Calculated properties

PBEsol predicts that RhCu5 in P2/m has a volume of the unit cell of 70.56 Å³ and a number of formula units Z of 1.
PET-OMAD-S (machine-learned potential) gives AgInI2 in I4/mcm a volume of the unit cell of 500.2 Å³ and a number of atoms in the cell of 16.
r2SCAN+rVV10 predicts that Mg5O4(OH)2 in P-3m1 has a volume of the unit cell of 113.5 Å³ and a number of formula units Z of 1.
r²SCAN gives HfTa2N3 in P-3m1 a volume of the unit cell of 65.49 Å³, a number of atoms in the cell of 6 and a volume per atom of 10.91 Å³.
r2SCAN+D3(BJ) gives Mo3NbS8 in P-6m2 a volume of the unit cell (Z = 1) of 218.4 Å³.
PBE gives InSb-IV in Cmcm a volume of the unit cell of 717.2 Å³, a number of atoms in the cell of 24 and a volume per atom of 29.89 Å³.
PET-OMat-S (machine-learned potential) predicts that LaAlTe2 in Pm has a volume of the unit cell (4 atoms) of 118.2 Å³.
PBEsol gives Mn2FeCoNi2 in P3m1 a volume of the unit cell of 67.63 Å³, a number of formula units Z of 1 and a volume per atom of 11.27 Å³.
r2SCAN+rVV10 predicts that KVMoO6 in Cm has a volume of the unit cell (18 atoms) of 256.1 Å³.
PET-OMat-S (machine-learned potential) predicts that NaLiMgMn3O8 in R3m has a volume of the unit cell (hexagonal axes) of 461.2 Å³ and a number of formula units Z of 3.
r2SCAN+D3(BJ) predicts that CuGeP2 in I-42d has a volume of the unit cell (Z = 4) of 292.5 Å³ and a volume per atom of 18.28 Å³.
PBEsol predicts that GeSn2N4 in P21/m has a volume of the unit cell (14 atoms) of 212.2 Å³ and a volume per atom of 15.16 Å³.